{"compound": "RbFeS2", "space_group": "C2/c", "system": "T/K = 300", "method": "r2SCAN+rVV10", "cubic forces at classical thermal displacements percent of harmonic": 21, "four phonon percent of heat carrying phonons scattering": 12, "tunnelling percent of conductivity": 5}
{"compound": "RbSn2VBr8", "space_group": "P-1", "method": "r2SCAN+U+rVV10", "mean Bader charge (Rb) [e]": 0.87, "mean Bader charge (Sn) [e]": 1.19, "mean Bader charge (V) [e]": 1.62, "mean Bader charge (Br) [e]": -0.61}
{"compound": "PbMnInBr5", "space_group": "C2/c", "method": "r2SCAN+U+rVV10", "formation energy [eV/atom]": -0.97}
{"compound": "ordered IrGe0.5Si0.5", "space_group": "P21/m", "method": "r2SCAN", "field gradient Vzz (Ge) [×10²¹ V/m²]": -8.25, "field gradient's asymmetry (Ge)": 0.13, "quadrupole coupling size (Ge) [MHz]": 39.1, "highest NQR line (Ge) [MHz]": 6.50, "field gradient Vzz (Si) [×10²¹ V/m²]": -3.02}
{"compound": "eta2-CuAl", "space_group": "C2/m", "method": "r2SCAN", "mean on site force constant (Cu) [N/m]": 119, "mean on site force constant (Al) [N/m]": 116}
{"compound": "calcium pyrophosphate", "space_group": "P21/c", "system": "hole carriers", "method": "r2SCAN + SOC", "remark": "The holes are so heavy that they may hop rather than move in bands, which the calculation assumes", "highest power factor over relaxation time (300 K) [×10¹⁰ W/(m K² s)]": 6.4, "highest power factor over relaxation time (600 K) [×10¹⁰ W/(m K² s)]": 7.0, "highest power factor over relaxation time (900 K) [×10¹⁰ W/(m K² s)]": 7.2}
{"compound": "AlP0.9375As0.0625/Ga0.4375Al0.5625P heterojunction, pseudomorphic on AlP0.9375As0.0625(001)", "method": "HSE06 + SOC", "electron barrier from the first layer into the second [eV]": 0.214, "hole barrier from the first layer into the second [eV]": -0.232, "calculated first layer's gap [eV]": 2.207, "calculated second layer's gap [eV]": 2.188}
{"compound": "wurtzite AlN", "space_group": "P63mc", "system": "S on N's site next to interstitial N", "method": "HSE06", "remark": "the host may rearrange around S_N–N_i(-2)", "binding energy (positive if they attract) (Fermi level at the conduction band's bottom) [eV]": 1.50}
{"compound": "CoCrO4", "space_group": "Cmcm", "method": "r2SCAN+U", "mean Bader basin volume (Co) [Å³]": 8.9, "mean Bader basin volume (Cr) [Å³]": 7.2, "mean Bader basin volume (O) [Å³]": 13.8}
{"compound": "MnPd9Cu2", "space_group": "P4/mmm", "method": "r2SCAN", "site moments (Mn) [μB]": 4.17}
{"compound": "Y3Ru2Ga", "space_group": "P4/mmm", "method": "r2SCAN", "electrons per atom (filled shells, Ga 4p)": 2.2, "band centre from the Fermi level (filled shells, Ga 4p) [eV]": -1.86}
{"compound": "Na3MoO4Cl", "space_group": "P4/nmm", "system": "on the r2SCAN structure", "method": "LC-ωPBE", "calculated least direct gap [eV]": 11.53}